zirconium niobium sulfide ZrNbS3 in P21/m, no. 11, (10-1) surface, slab: large
functional: BEEF-vdW, on RPBE's structures
adsorption energy of H by BEEF-vdW: 0.43 eV
adsorption energy of N by BEEF-vdW: 0.44 eV
adsorption energy of H less that of N by BEEF-vdW: 0.00 eV

nickel cobalt tin telluride NiCo3Sn6Te6 in R-3, no. 148, (10-11) surface, slab: large
functional: BEEF-vdW, on RPBE's structures
adsorption energy of H by BEEF-vdW: -0.17 eV
adsorption energy of O by BEEF-vdW: 0.80 eV
adsorption energy of H less that of O by BEEF-vdW: -0.97 eV